Within r²SCAN, Zn3Al2S6 (R3, rhombohedral) (temperature: 300, grain: 1) is found to have a lattice thermal conductivity in its best direction at 300 K by the Boltzmann equation in r2SCAN of 11.52 W/(m K), a mean lattice thermal conductivity with one isotope of each element at 300 K by the Boltzmann equation in r2SCAN of 11.47 W/(m K), a share of the heat-carrying phonons' scattering that is by four-phonon collisions at 300 K by the Boltzmann equation in r2SCAN of 8.7 %, a free path beyond which half of the heat is carried at 300 K by the Boltzmann equation in r2SCAN of 234.4 nm, a lattice thermal conductivity along a at 300 K by the Boltzmann equation in r2SCAN of 11.52 W/(m K) and a lattice thermal conductivity along b at 300 K by the Boltzmann equation in r2SCAN of 11.52 W/(m K).